Calculated properties

Formula, Symmetry, Case, Method, Result
Na2CdTiO4, I-4, -, r2SCAN, dNN(Ti–O) 1.83 angstrom; dNN(Cd–O) 2.18 angstrom; dNN(Na–O) 2.28 angstrom
BaVO3Cl, Pnma, at 300 K, r2SCAN, median speed of heat-carrying phonons along the highest-κ direction 3.4 km s⁻¹; median lifetime of the phonons responsible for heat conduction along the easiest heat-flow direction 0.92 ps
Al13Mg3, No. 38, -, r2SCAN, dip position in the reflection spectrum 720 nm; dip reflectance 82 %
ordered In0.4Ga0.6P0.6Sb0.4, No. 160, -, PBEsol, formation energy from the elements -0.1 eV/atom